Calculations on AlBiO6Sr2 in Fm-3m, No. 225 with the Wannier-Mott model (on r²SCAN's masses and permittivity) yield a Wannier-Mott exciton binding energy of 0.131 eV and an effective Bohr radius of the Mott-Wannier exciton of 12.8 angstrom.
Calculations on GaTeCl in P1 with the Wannier-Mott model (on r²SCAN's masses and permittivity) yield a Wannier-Mott exciton binding energy of 0.258 eV and an effective Bohr radius of the Mott-Wannier exciton of 5.4 angstrom.